Compound	Symmetry	Method	Formation energy relative to the convex hull [meV atom⁻¹]	Cohesive energy [eV/atom]	DOS at the Fermi level [per eV per atom]	Unenhanced Sommerfeld coefficient γ [mJ/(mol K²)]	ρ_calc [g cm⁻³]	Formation energy with SOC [eV/atom]
SrNi2Ir	R3m	DFT-r2SCAN	49	4.69	0.70	6.64	8.34	-0.133